Ru-Ir-Co compound Ru$_{5}$Ir$_{6}$Co in No. 71 by PBEsol+DMFT => electronic heat capacity coefficient γ 36.95 mJ/(mol K²)